With HSE06, we obtain for MgTi2VO6 (R3) a sizes of the largest moments within atomic spheres (V) of 2.04 μB.
Calculations on Rb3Co2Cl8 (R-3m) with HSE06 yield a sizes of the largest moments within atomic spheres (Co) of 2.77 μB and a sizes of the largest moments within atomic spheres (Cl) of 0.11 μB.
Calculations on C9H16CuN2O7 (P-1) with HSE06 yield a sizes of the largest moments within atomic spheres (Cu) of 0.74 μB.
Calculations on KNa2VF6 (P21/c) with HSE06 yield a sizes of the largest moments within atomic spheres (V) of 1.53 μB.
With HSE06, we obtain for LiTiO2 (Fddd) a sizes of the largest moments within atomic spheres (Ti) of 0.65 μB.
With HSE06, we obtain for MgMn5Ti(PO4)6 (P1) a sizes of the largest moments within atomic spheres (Mn) of 4.30 μB.
With HSE06, we obtain for TiCl2 (Pc) a sizes of the largest moments within atomic spheres (Ti) of 1.37 μB.
With HSE06, we obtain for LiCr2F6 (Pc) a sizes of the largest moments within atomic spheres (Cr) of 3.15 μB.
Calculations on Rb2CuHgF6 (I4/mmm) with HSE06 yield a sizes of the largest moments within atomic spheres (Cu) of 0.81 μB.
Calculations on PbUCl6 (P-31c) with HSE06 yield a sizes of the largest moments within atomic spheres (U) of 1.88 μB.
With HSE06, we obtain for La3LuCu2O8 (P4mm) a sizes of the largest moments within atomic spheres (Cu) of 0.66 μB.
Calculations on C22H18CuEr2N2O18 (P-1) with HSE06 (remark: 4f moments left out) yield a sizes of the largest moments within atomic spheres (Cu) of 0.74 μB.
With HSE06, we obtain for RbK2HgF6 (P21/c) a sizes of the largest moments within atomic spheres (Hg) of 0.37 μB and a sizes of the largest moments within atomic spheres (F) of 0.17 μB.
Calculations on Ir2O5 (C2/c) with HSE06 yield a sizes of the largest moments within atomic spheres (O) of 0.41 μB and a sizes of the largest moments within atomic spheres (Ir) of 0.29 μB.
Calculations on K2CuBr2Cl2 (Fmmm) with HSE06 yield a sizes of the largest moments within atomic spheres (Cu) of 0.58 μB.
With HSE06, we obtain for K2Ni2Mo3O12 (P21/c) a sizes of the largest moments within atomic spheres (Ni) of 1.72 μB.
With HSE06, we obtain for GaTi4Se8 (F-43m) a sizes of the largest moments within atomic spheres (Ti) of 0.68 μB.
Calculations on HgVTeO6 (C2/c) with HSE06 yield a sizes of the largest moments within atomic spheres (V) of 0.78 μB.
Calculations on RbIrCl6 (R-3m) with HSE06 yield a sizes of the largest moments within atomic spheres (Ir) of 0.99 μB.
Calculations on KCoPO4·H2O (Pc) with HSE06 yield a sizes of the largest moments within atomic spheres (Co) of 2.62 μB.
With HSE06, we obtain for BaV13O18 (P1) a sizes of the largest moments within atomic spheres (V) of 1.98 μB.
Calculations on Sr2Sb (P4/nmm) with HSE06 yield a sizes of the largest moments within atomic spheres (Sr) of 0.22 μB.
Calculations on AgCrF4 (Pmna) with HSE06 yield a sizes of the largest moments within atomic spheres (Cr) of 2.39 μB.
Calculations on Tl2UCl6 (P21/c) with HSE06 yield a sizes of the largest moments within atomic spheres (U) of 1.87 μB.